We ran r2SCAN on CrAsSiO (Pmmn) (FM configuration) and found that its magnetic moment is 0.99 μ_B/atom.
When intermetallic YVPt2Sn2 (Pmn21) is calculated with r2SCAN, the first-neighbor distance r(V–Pt) is 2.46 angstrom, the first-neighbor distance r(Pt–Sn) is 2.62 angstrom and the first-neighbor distance r(Y–Pt) is 2.83 angstrom.
When Ra2CaRuO6 (Fm-3m) is calculated with r2SCAN, the Ra-6d N(EF) per eV per Ra atom is 0.099, the Ca-3d N(EF) per eV per Ca atom is 0.059, the Ru-4d N(EF) per eV per Ru atom is 2.06 and the O-2p N(EF) per eV per O atom is 0.47.
When a neutral C interstitial in Nb3Zn (Pm-3n) (32-atom cell, Zn-rich) is calculated with r2SCAN+SOC (remark: doubtful: it includes the strain energy of another functional's geometry), the ΔEf is 0.57 eV.
We ran r2SCAN on intermetallic EuAg (Pnma) and found that its maximum ρλ over the transport axes is 27.8 ×10⁻¹⁶ Ω m² and its transport spin polarization Pt is -24 %.
When an Al atom occupying a Mg lattice site (Al_Mg) in ordered Mg0.5Cd0.25Zn0.25O (I-42m) is calculated with HSE06 (remark: further charges may be stable), the (0/1+) defect level above the top of the valence band is 2.92 eV and the (0/1+) defect level below the bottom of the conduction band is 0.07 eV.
When RbTmS2(10-14) [R-3m]/As2Se3(010) [P21/c] is calculated with r2SCAN+rVV10, the work of separation (WoS) is 0.376 J m⁻², the shortest interatomic distance across the interface is 3.23 angstrom and the interfacial dipole is -0.590 eV.
We ran r2SCAN on KInGe2O6 (C2/c) and found that its first-neighbor distance r(Ge–O) is 1.72 angstrom, its first-neighbor distance r(In–O) is 2.12 angstrom and its first-neighbor distance r(K–O) is 2.70 angstrom.
When the barium lanthanum titanium oxide Ba13La2Ti16O48 (R3m) is calculated with r2SCAN (remark: without LO-TO splitting), the highest-frequency Γ mode without LO–TO splitting is 802 cm⁻¹.
We ran TPSS on Sn2GeS6 (P-3m1) and found that its electron effective mass is 0.50 mₑ.
We ran r2SCAN on Mg2CrRh5B2 (P4/mbm) and found that its single-crystal elastic constant C11 is 279 GPa, its single-crystal elastic constant C12 is 142 GPa, its single-crystal elastic constant C13 is 113 GPa, its single-crystal elastic constant C33 is 379 GPa, its single-crystal elastic constant C44 is 94.5 GPa and its single-crystal elastic constant C66 is 84.5 GPa.
When ordered Mg0.75Zn0.25Pd3 (P4/mmm) is calculated with r2SCAN, the plasma frequency ωp is 5.09 eV, the vF,rms is 3.95 ×10⁵ m/s, the figure of merit ρ0λ is 9.26 ×10⁻¹⁶ Ω m², the plasma frequency along the direction where it is lowest is 4.90 eV, the maximum plasma frequency is 5.18 eV and the product of bulk resistivity and mean free path (ρ0λ) along the optimal axis is 9.04 ×10⁻¹⁶ Ω m².